Computed values

According to r2SCAN, Hf4C2N (C2/m) has an interband imaginary permittivity ε″ at 3 eV of 9.4 and an interband imaginary permittivity ε″ at 5 eV of 9.0.
According to r2SCAN, monoclinic Ag5ZnGa6 (C2/m) has an interband imaginary permittivity ε″ at 3 eV of 7.6 and an interband imaginary permittivity ε″ at 5 eV of 3.8.
According to r2SCAN, SrMg3Au3 (P63/m) has an interband imaginary permittivity ε″ at 3 eV of 5.5 and an interband imaginary permittivity ε″ at 5 eV of 2.9.
According to r2SCAN, orthorhombic ZrPS (Immm) has an interband imaginary permittivity ε″ at 0.5 eV of 15, an interband imaginary permittivity ε″ at 0.75 eV of 9.4, an interband imaginary permittivity ε″ at 1 eV of 6.5, an interband imaginary permittivity ε″ at 1.25 eV of 4.7, an interband imaginary permittivity ε″ at 1.5 eV of 4.1 and an interband imaginary permittivity ε″ at 2 eV of 4.7.
At the r2SCAN level, tetragonal SrMgPdSi2 (I-4m2) shows an interband imaginary permittivity ε″ at 0.5 eV of 21, an interband imaginary permittivity ε″ at 0.75 eV of 28, an interband imaginary permittivity ε″ at 1 eV of 22, an interband imaginary permittivity ε″ at 1.25 eV of 13, an interband imaginary permittivity ε″ at 1.5 eV of 10 and an interband imaginary permittivity ε″ at 2 eV of 12.
According to r2SCAN, monoclinic IrZnSn4 (C2/m) has an interband imaginary permittivity ε″ at 3 eV of 24 and an interband imaginary permittivity ε″ at 5 eV of 8.5.
According to r2SCAN, La3Pd12Ga (P4/mmm) has an interband imaginary permittivity ε″ at 0.5 eV of 32, an interband imaginary permittivity ε″ at 0.75 eV of 31, an interband imaginary permittivity ε″ at 1 eV of 16, an interband imaginary permittivity ε″ at 1.25 eV of 11, an interband imaginary permittivity ε″ at 1.5 eV of 13 and an interband imaginary permittivity ε″ at 2 eV of 20.
According to r2SCAN, tetragonal Ag9GaAl2 (P4/mmm) has an interband imaginary permittivity ε″ at 0.5 eV of 33, an interband imaginary permittivity ε″ at 0.75 eV of 33, an interband imaginary permittivity ε″ at 1 eV of 14, an interband imaginary permittivity ε″ at 1.25 eV of 12, an interband imaginary permittivity ε″ at 1.5 eV of 13 and an interband imaginary permittivity ε″ at 2 eV of 7.6.
According to r2SCAN, Y3RuAg2 (P4/mmm) has an interband imaginary permittivity ε″ at 3 eV of 7.4 and an interband imaginary permittivity ε″ at 5 eV of 8.0.
At the r2SCAN level, CsCl-type scandium monoantimonide shows an interband imaginary permittivity ε″ at 3 eV of 16 and an interband imaginary permittivity ε″ at 5 eV of 11.
At the r2SCAN level, Sc2In2S (R-3m) shows an interband imaginary permittivity ε″ at 0.5 eV of 60, an interband imaginary permittivity ε″ at 0.75 eV of 32, an interband imaginary permittivity ε″ at 1 eV of 22, an interband imaginary permittivity ε″ at 1.25 eV of 22, an interband imaginary permittivity ε″ at 1.5 eV of 21 and an interband imaginary permittivity ε″ at 2 eV of 14.
According to r2SCAN, cubic MgRuPdSn (F-43m) has an interband imaginary permittivity ε″ at 3 eV of 10 and an interband imaginary permittivity ε″ at 5 eV of 7.4.
At the r2SCAN level, tetragonal La2MgIr4P3 (P-4m2) shows an interband imaginary permittivity ε″ at 3 eV of 16 and an interband imaginary permittivity ε″ at 5 eV of 9.1.
According to r2SCAN, monoclinic Sc8Ni2Ir (C2/m) has an interband imaginary permittivity ε″ at 3 eV of 14 and an interband imaginary permittivity ε″ at 5 eV of 7.2.
According to r2SCAN, orthorhombic LaIrC2 (Amm2) has an interband imaginary permittivity ε″ at 0.5 eV of 1.3, an interband imaginary permittivity ε″ at 0.75 eV of 1.1, an interband imaginary permittivity ε″ at 1 eV of 2.4, an interband imaginary permittivity ε″ at 1.25 eV of 7.2, an interband imaginary permittivity ε″ at 1.5 eV of 10 and an interband imaginary permittivity ε″ at 2 eV of 17.
According to r2SCAN, orthorhombic MgCuSi (Imm2) has an interband imaginary permittivity ε″ at 3 eV of 22 and an interband imaginary permittivity ε″ at 5 eV of 7.5.
At the r2SCAN level, ZrIr6Si4 (P-6m2) shows an interband imaginary permittivity ε″ at 3 eV of 18 and an interband imaginary permittivity ε″ at 5 eV of 11.
At the r2SCAN+rVV10 level, orthorhombic BaGaN (Pmma) shows an interband imaginary permittivity ε″ at 3 eV of 4.6 and an interband imaginary permittivity ε″ at 5 eV of 5.7.
According to r2SCAN, tetragonal Nb9Pt4Ga (I4/mcm) has an interband imaginary permittivity ε″ at 3 eV of 19 and an interband imaginary permittivity ε″ at 5 eV of 12.
According to r2SCAN, hexagonal Sc3Zr3RuTe2 (P-62m) has an interband imaginary permittivity ε″ at 0.5 eV of 60, an interband imaginary permittivity ε″ at 0.75 eV of 49, an interband imaginary permittivity ε″ at 1 eV of 37, an interband imaginary permittivity ε″ at 1.25 eV of 29, an interband imaginary permittivity ε″ at 1.5 eV of 20 and an interband imaginary permittivity ε″ at 2 eV of 15.
According to r2SCAN, Mg7Sn (P-6m2) has an interband imaginary permittivity ε″ at 0.5 eV of 134, an interband imaginary permittivity ε″ at 0.75 eV of 104, an interband imaginary permittivity ε″ at 1 eV of 77, an interband imaginary permittivity ε″ at 1.25 eV of 53, an interband imaginary permittivity ε″ at 1.5 eV of 40 and an interband imaginary permittivity ε″ at 2 eV of 16.
At the r2SCAN level, tetragonal ordered Mg0.75Zn0.25Ag3 (P4/mmm) shows an interband imaginary permittivity ε″ at 0.5 eV of 27, an interband imaginary permittivity ε″ at 0.75 eV of 7.7, an interband imaginary permittivity ε″ at 1 eV of 3.4, an interband imaginary permittivity ε″ at 1.25 eV of 2.0, an interband imaginary permittivity ε″ at 1.5 eV of 1.3 and an interband imaginary permittivity ε″ at 2 eV of 0.76.
According to r2SCAN, orthorhombic Ba3Ag2Zn2 (Immm) has an interband imaginary permittivity ε″ at 0.5 eV of 56, an interband imaginary permittivity ε″ at 0.75 eV of 35, an interband imaginary permittivity ε″ at 1 eV of 32, an interband imaginary permittivity ε″ at 1.25 eV of 27, an interband imaginary permittivity ε″ at 1.5 eV of 21 and an interband imaginary permittivity ε″ at 2 eV of 9.6.
According to r2SCAN, LaY3Al8 (P3m1) has an interband imaginary permittivity ε″ at 0.5 eV of 79, an interband imaginary permittivity ε″ at 0.75 eV of 46, an interband imaginary permittivity ε″ at 1 eV of 35, an interband imaginary permittivity ε″ at 1.25 eV of 28, an interband imaginary permittivity ε″ at 1.5 eV of 25 and an interband imaginary permittivity ε″ at 2 eV of 28.
According to r2SCAN, monoclinic Y4Pt2Ga5 (P2/m) has an interband imaginary permittivity ε″ at 3 eV of 10 and an interband imaginary permittivity ε″ at 5 eV of 7.3.
At the r2SCAN+rVV10 level, rhombohedral SrLa2P (R-3m) shows an interband imaginary permittivity ε″ at 3 eV of 5.4 and an interband imaginary permittivity ε″ at 5 eV of 4.1.
According to r2SCAN+rVV10, ScAgBi2 (P4/nmm) has an interband imaginary permittivity ε″ at 0.5 eV of 65, an interband imaginary permittivity ε″ at 0.75 eV of 27, an interband imaginary permittivity ε″ at 1 eV of 32, an interband imaginary permittivity ε″ at 1.25 eV of 35, an interband imaginary permittivity ε″ at 1.5 eV of 31 and an interband imaginary permittivity ε″ at 2 eV of 23.
According to r2SCAN+rVV10, tetragonal Au2InGeTe4 (I-4) has an interband imaginary permittivity ε″ at 3 eV of 10 and an interband imaginary permittivity ε″ at 5 eV of 7.7.
According to r2SCAN, perovskite-type TmRh3B has an interband imaginary permittivity ε″ at 0.5 eV of 18, an interband imaginary permittivity ε″ at 0.75 eV of 13, an interband imaginary permittivity ε″ at 1 eV of 14, an interband imaginary permittivity ε″ at 1.25 eV of 16, an interband imaginary permittivity ε″ at 1.5 eV of 15 and an interband imaginary permittivity ε″ at 2 eV of 27.
At the r2SCAN level, monoclinic Pt6Bi2P (C2/m) shows an interband imaginary permittivity ε″ at 0.5 eV of 83, an interband imaginary permittivity ε″ at 0.75 eV of 43, an interband imaginary permittivity ε″ at 1 eV of 33, an interband imaginary permittivity ε″ at 1.25 eV of 33, an interband imaginary permittivity ε″ at 1.5 eV of 30 and an interband imaginary permittivity ε″ at 2 eV of 25.
According to r2SCAN, rhombohedral CaNi2Ga (R-3m) has an interband imaginary permittivity ε″ at 3 eV of 8.7 and an interband imaginary permittivity ε″ at 5 eV of 4.3.
According to r2SCAN, tetragonal Ba2MgAu3Zn4 (P-4m2) has an interband imaginary permittivity ε″ at 3 eV of 8.2 and an interband imaginary permittivity ε″ at 5 eV of 5.6.